formula	space group	case	theory	electron-phonon coupling λ in r2SCAN, with any correction for spin-orbit coupling
PS<sub>2</sub>	P-3m1	spin-orbit: if heavy	linear response in r2SCAN	0.93